compound, space group, case, theory, remark, result
Lu(SeO3)F, #14, -, DFT-r2SCAN, -, electron mass (at 10° from the normal to the bc plane) 1.0 m_e; electron mass (along b) 1.7 m_e; electron mass (at 10° from c) 3.6 m_e
Sr3Ni4Zn4, Immm, "double counting: fixed, bands: pbesol, kelvin: 600", "PBEsol+DMFT at 600 K with a fixed double counting, paramagnetic", -, "paramagnet's gap by DMFT 0.0 eV; mass enhancement by DMFT 1.20; electronic heat capacity coefficient γ by DMFT, per formula unit 16.0 mJ/(mol K²); paramagnet's largest lasting local moment along one axis by DMFT 0.10 μB; largest instantaneous local moment along one axis by DMFT 0.87 μB"
Er2MgGe2, #127, -, r2SCAN + SOC, "The undoped crystal's own electrons and holes change the coefficient by 10 μV/K or more up to 10²¹ per cm³ at 300 K, up to 10²¹ at 600 K and up to 10²¹ at 900 K, and the second set's often at heavier doping and lower temperature too. Those values hang on the overlap, and on giving electrons and holes the same relaxation time. r2SCAN can close a real gap. In the DFT code and without spin-orbit coupling, HSE06 gives these bands no gap", undoped Seebeck coefficient with scattering by density of states (300 K) 7 μV/K; undoped Seebeck coefficient with scattering by density of states (600 K) 9 μV/K; undoped Seebeck coefficient with scattering by density of states (900 K) 9 μV/K
GaTiN2, Pnma, -, DFT-r2SCAN, -, density 5.40 g/cm³; energy above competing phases 393 meV/atom; cohesive energy 5.18 eV/atom; states at Fermi level 0.45 per eV per atom
SrYbAsI, R3m, -, r2SCAN+rVV10, -, calculated band gap 0.00 eV
K3PaV2O8, #12, -, DFT-r2SCAN, -, hole mass (at 10° from a) 8.6 m_e; hole mass (along b) 9.8 m_e; hole mass (at 10° from the normal to the ab plane) 25 m_e
Au4SnGeSb2, #10, -, DFT-r2SCAN, -, volume 22.1 Å³/atom
Cu2GeS3, #36, -, DFT-PBEsol, -, mean electron mass 0.08 m_e
SrY2Se3, #164, -, r2SCAN+rVV10, -, plasma frequency 3.24 eV; rms Fermi velocity 5.36 ×10⁵ m/s; resistivity times mean free path 28.1 ×10⁻¹⁶ Ω m²; lowest plasma frequency 1.86 eV; highest plasma frequency 3.74 eV; resistivity times mean free path along best axis 21.4 ×10⁻¹⁶ Ω m²
K3InPu2O9, #164, -, DFT-r2SCAN, -, energy above hull 61 meV/atom; cohesive energy 4.84 eV/atom; density 6.45 g/cm³; formation energy with spin-orbit coupling -2.436 eV/atom
AgZn2GaSe4, I-42m, -, Boltzmann equation in r2SCAN, -, "share of the lattice thermal conductivity that is tunnelling between modes at 300 K by the Boltzmann equation in r2SCAN 3.80 %; ratio of the best direction's lattice thermal conductivity to the worst's at 300 K by the Boltzmann equation in r2SCAN 1.05; lattice thermal conductivity in its worst direction at 300 K by the Boltzmann equation in r2SCAN 3.09 W/(m K); mean width of the phonons, as a share of their frequency, at 300 K by the Boltzmann equation in r2SCAN 2.13 %; mean lattice thermal conductivity at 300 K by the Boltzmann equation in r2SCAN 3.18 W/(m K); mean lattice thermal conductivity in r2SCAN at 300 K in grains of 20 nm 1.17 W/(m K)"
AcSeS, #14, -, r2SCAN+rVV10, -, nearest neighbours (Se–Se) 2.48 Å; nearest neighbours (Ac–S) 3.01 Å
LaCoZnGa2, P4/mmm, -, DFT-r2SCAN, -, absorption of a small sphere in water (400 to 700 nm) 11 μm²/μm³; absorption of a small sphere in water (700 to 1350 nm) 4.5 μm²/μm³
Rb2VBr5, I4mm, -1.6% uniaxial strain along [001], DFT-r2SCAN, -, "spin polarisation near the Fermi level 100 %; largest spin moment on one atom 1.968 μB; energy relative to the unstrained cell 0.276 meV/atom; uniaxial stress, positive in tension -0.135 GPa"
In5PAs2Sb2, #44, +3.6% shear strain between [100] and [001], DFT-PBEsol, -, lowest optical phonon at the zone centre (negative if imaginary) 37.17 cm⁻¹
HoCoSi2, #63, -, DFT-r2SCAN, -, field gradient Vzz (Co) -0.64 ×10²¹ V/m²; field gradient's asymmetry (Co) 0.49; quadrupole coupling size (Co) 6.47 MHz; highest NQR line (Co) 1.35 MHz